HISS+SOC gives AuBa2P(11-20) surface in No. 160 (thickness t = 9.1 Å) a calculated minimum vertical band gap of 0.978 eV.